formula, symmetry, system, theory, remark, result
MnZn2CoSe4, P-42m, under uniaxial strain of +0.75% in the [001] direction, HSE06 hybrid DFT, -, lowest ω_opt(Γ) (< 0 if imaginary) 64.96 cm^-1
ZrAg2In, P2/m, -, DFT (PBEsol), -, lowest ω_opt(Γ) (< 0 if imaginary) 38.26 cm^-1; λep 0.356; electron mean free path λ (300 K) 8.915 nm
SnTaAsO6, P312, -, LDA+U, -, lowest ω_opt(Γ) (< 0 if imaginary) -70.95 cm^-1
SrIr2In2, I4/mmm, -, r2SCAN meta-GGA, -, lowest ω_opt(Γ) (< 0 if imaginary) 78.14 cm^-1
ScNbRh4, F-43m, -, vdW-DF-cx, -, lowest ω_opt(Γ) (< 0 if imaginary) -110.9 cm^-1
ZrGa2Al, P4/mmm, -, DFT-LDA, -, lowest ω_opt(Γ) (< 0 if imaginary) 120.9 cm^-1
In3AlAs2Sb2, P3m1, under uniaxial strain of +2% in the [0001] direction, GAM, -, lowest ω_opt(Γ) (< 0 if imaginary) 33.48 cm^-1
Nb6Pt3CuNi2, C2/m, at 20 GPa, r2SCAN meta-GGA, -, lowest ω_opt(Γ) (< 0 if imaginary) 98.63 cm^-1
Lu3Ni2O6, I4/mmm, -, PET-OMat-S (machine-learned potential), -, lowest ω_opt(Γ) (< 0 if imaginary) -37.89 cm^-1
RhTeS2, C2/m, biaxially strained by +0.8% in the (001) plane, DFT (PBEsol), -, lowest ω_opt(Γ) (< 0 if imaginary) 61.72 cm^-1
NaIn3As2Se2, P-4m2, -, SG4, -, lowest ω_opt(Γ) (< 0 if imaginary) 35.49 cm^-1
Mg2Zn2SeTe3, Cm, with the lattice vectors of Mg2Zn2STe3, r2SCAN meta-GGA, -, lowest ω_opt(Γ) (< 0 if imaginary) 40.31 cm^-1; ⟨ε∞⟩ 6.047; long-wavelength refractive index n∞ averaged over polarisation directions 2.459
L12 Pt3Ag, -, under uniaxial strain of -1.6% in the [001] direction, DFT-LDA, -, lowest ω_opt(Γ) (< 0 if imaginary) 124.2 cm^-1
TiV2Ru, Immm, -, PET-MAD-S 1.6 (machine-learned potential), -, lowest ω_opt(Γ) (< 0 if imaginary) 187.2 cm^-1
HfNbMo, Imma, -, SevenNet-0 (machine-learned potential), -, lowest ω_opt(Γ) (< 0 if imaginary) 22.58 cm^-1
Sc5AgS8, F-43m, -, r2SCAN meta-GGA, -, lowest ω_opt(Γ) (< 0 if imaginary) 82.25 cm^-1; mean κ_lat (T = 300 K) 2.966 W/m·K; Tr(κL)/3 at 300 K with zero isotopic mass variance 2.973 W/m·K
Cd2PbS2Te, P3m1, -, PET-OMat-S (machine-learned potential), -, lowest ω_opt(Γ) (< 0 if imaginary) 19.36 cm^-1
Li5NBr2, Immm, -, HSE06 hybrid DFT, -, lowest ω_opt(Γ) (< 0 if imaginary) 79.01 cm^-1
GaAl2Sb3, I-4m2, at 1 GPa, r2SCAN meta-GGA, -, lowest ω_opt(Γ) (< 0 if imaginary) 62.08 cm^-1; mean κ_lat (T = 300 K) 41.84 W/m·K; phonon thermal conductivity κph in the plane normal to c at 300 K 44.07 W/m·K; Tr(κL)/3 at 300 K with zero isotopic mass variance 42.79 W/m·K
Cd5HgS4Se2, P3m1, -, DFT (PBEsol), -, lowest ω_opt(Γ) (< 0 if imaginary) 20.56 cm^-1; mean κ_lat (T = 300 K) 3.317 W/m·K; phonon thermal conductivity κph in the plane normal to c at 300 K 3.784 W/m·K; Tr(κL)/3 at 300 K with zero isotopic mass variance 3.387 W/m·K
YScB4, P6/mmm, -, PET-OMat-S (machine-learned potential), -, lowest ω_opt(Γ) (< 0 if imaginary) 210.0 cm^-1
Ba2LaTaO6, R-3, under uniaxial strain of +0.8% in the [1-100] direction, HSE06 hybrid DFT, "doubtful: the cells may differ in a second way, such as a distortion that only some of them made, so their differences needn't come from the stated change", lowest ω_opt(Γ) (< 0 if imaginary) 62.15 cm^-1
Hg3ZnS3Se, P3m1, -, r2SCAN meta-GGA, -, lowest ω_opt(Γ) (< 0 if imaginary) 14.79 cm^-1
Co2N, Pnnm, "+2.4% (001) biaxial strain, out-of-plane dimension fixed", r2SCAN meta-GGA, -, lowest ω_opt(Γ) (< 0 if imaginary) 102.3 cm^-1
Cu2InAlSe4, I-42m, -, PET-OMat-S (machine-learned potential), -, lowest ω_opt(Γ) (< 0 if imaginary) 54.03 cm^-1
Ti6N, Cmmm, -, HSE12, -, lowest ω_opt(Γ) (< 0 if imaginary) 104.4 cm^-1
TaAu, Pmmn, -, DFT-LDA, -, lowest ω_opt(Γ) (< 0 if imaginary) 105.0 cm^-1
Hf3Ru2Cu, P4/mmm, -, SevenNet-l3i5 (machine-learned potential), -, lowest ω_opt(Γ) (< 0 if imaginary) 40.52 cm^-1
NbPb2CGe2, I-4m2, -, HSE06 hybrid DFT, -, lowest ω_opt(Γ) (< 0 if imaginary) -56.57 cm^-1
Pb3SiGe4, Amm2, -, DFT (PBEsol), -, lowest ω_opt(Γ) (< 0 if imaginary) 15.98 cm^-1
NaRhS2, P-3m1, under uniaxial strain of +2% in the [11-20] direction, r2SCAN meta-GGA, -, lowest ω_opt(Γ) (< 0 if imaginary) 129.0 cm^-1; ⟨ε∞⟩ 9.645; long-wavelength refractive index n∞ averaged over polarisation directions 3.106
Zr3V3C2N4, P3m1, -, MACE-MPA-0 (machine-learned potential), -, lowest ω_opt(Γ) (< 0 if imaginary) 80.72 cm^-1